Calculated properties

ThSi2-type yttrium disilicide [I41/amd], germanium-on-silicon substitution (Ge_Si), 1 in 20 by HISS => DOS within ~0.4 eV of E_F 0.334 states/eV per atom
MgTiNi [P4/nmm], neutral magnesium vacancy defect (v_Mg), 24-atom cell by DFT-PBEsol => DOS within ~0.4 eV of E_F 0.815 states/eV per atom
Ca2Pd3Al4Ge [P-4m2] by DFT-r2SCAN => DOS within ~0.4 eV of E_F 0.427 states/eV per atom
Pd13Te3 [Fd-3m], lead-on-palladium substitution (Pb_Pd) (next to 10 Pd and 4 Te), 1 in 26 by DFT (LDA) => DOS within ~0.4 eV of E_F 0.589 states/eV per atom
tetragonal ZnV2O4, lead-on-zinc substitution (Pb_Zn), 1 in 4 by DFT (LDA) (remark: not the ground state) => DOS within ~0.4 eV of E_F 0.686 states/eV per atom, spin polarization P close to the Fermi level 51.89 %, total spin moment m_s of the cell 13.47 Bohr magnetons, largest local spin magnetic moment μ_spin 1.758 Bohr magnetons
Ni3ZnC [Pm-3m] by r²SCAN+rVV10 => DOS within ~0.4 eV of E_F 0.675 states/eV per atom
MgZrCuRh [P-42m] by DFT-r2SCAN => DOS within ~0.4 eV of E_F 0.586 states/eV per atom, VRH shear modulus G 42.27 GPa, polycrystalline Young's modulus (Hill) 113.6 GPa, elastic stiffness coefficient c11 161.9 GPa, elastic stiffness coefficient c12 105.4 GPa, elastic stiffness coefficient c13 97.74 GPa
Nb5CuO6 [Cm], close pair by DFT-HSE06 => DOS within ~0.4 eV of E_F 0.213 states/eV per atom